formula & symmetry & functional & result \\
\hline
YAgP$_{2}$Se$_{6}$ & P$\bar{3}$1c, no. 163 & r²SCAN+rVV10 & exfoliation energy 16.2 meV/Å²; exfoliation energy 61 meV/atom; layer ionisation energy 6.00 eV; layer electron affinity 4.04 eV \\
PtSeS & P3m1, no. 156 & r²SCAN+D4 & exfoliation energy 21.4 meV/Å² \\
BaSr$_{3}$Pd & I4mm, no. 107 & r²SCAN+rVV10 & exfoliation energy 60.1 meV/Å²; exfoliation energy 449 meV/atom; layer step in vacuum level 0.18 eV; layer thickness between outermost nuclei 6.07 Å; layer strain when freed -3.2 % \\
Li$_{2}$ThCl$_{8}$ & C2/m, no. 12 & r²SCAN+rVV10 & exfoliation energy 7.2 meV/Å²; exfoliation energy 42 meV/atom; layer ionisation energy 8.39 eV \\
BaSbS$_{2}$F & P$\bar{1}$, no. 2 & r²SCAN+rVV10 & exfoliation energy 20.7 meV/Å²; exfoliation energy 39 meV/atom; layer ionisation energy 5.94 eV \\
EuV$_{2}$O$_{2}$F$_{8}$ & P$\bar{1}$, no. 2 & r²SCAN+rVV10 & exfoliation energy 17.3 meV/Å²; exfoliation energy 34 meV/atom; layer states at Fermi level 0.71 per eV per atom; layer work function 6.67 eV \\
Bi$_{15}$Po$_{2}$O$_{16}$Cl$_{15}$ & P4mm, no. 99 & r²SCAN+D3 & exfoliation energy 26.6 meV/Å² \\
Ca2Bi10O17 & P1 & r²SCAN+rVV10 & exfoliation energy 25.4 meV/Å²; exfoliation energy 45 meV/atom; layer step in vacuum level 0.29 eV \\
vanadium disulfide (VS$_{2}$) & Fmm2, no. 42 & r²SCAN+rVV10 & exfoliation energy 20.3 meV/Å²; exfoliation energy 59 meV/atom; exfoliation energy from a better stacking 21.7 meV/Å²; layer ionisation energy 6.30 eV \\
TlWOCl4 & C2/m & r²SCAN+U+rVV10 & exfoliation energy 14.8 meV/Å²; exfoliation energy 60 meV/atom; layer ionisation energy 6.94 eV \\
Gd$_{2}$Os & I4/mmm, no. 139 & r²SCAN+rVV10 & exfoliation energy 98.08 meV/Å² \\
chromium sulfide chloride (CrSCl) & Pmmn, no. 59 & r²SCAN+rVV10 & exfoliation energy 15.9 meV/Å²; exfoliation energy 43 meV/atom; layer ionisation energy 6.89 eV; layer electron affinity 5.68 eV \\
Sb$_{2}$Te$_{2}$S & R$\bar{3}$m, no. 166 & r²SCAN+D4 & exfoliation energy 16.0 meV/Å²; depth of a free layer's highest filled level below the vacuum's 5.113 eV; net moment of a free layer 0 μB per nm²; calculated excess of a free layer's least direct gap over its band gap 0.19 eV; calculated excess of a free layer's band gap over the crystal's 0.61 eV \\
Ba$_{2}$NiCu$_{2}$ & R$\bar{3}$m, no. 166 & r²SCAN+rVV10 & exfoliation energy 46.2 meV/Å²; exfoliation energy 140 meV/atom; layer states at Fermi level 0.76 per eV per atom; layer work function 2.76 eV; layer net moment 0.42 μB per formula unit \\
Cr2XeF10 & P-1 & r²SCAN+U+rVV10 & exfoliation energy 17.4 meV/Å²; exfoliation energy 31 meV/atom; layer ionisation energy 7.83 eV \\
ZrTaS4 & P2/m & optB86b-vdW & exfoliation energy 26.2 meV/Å² \\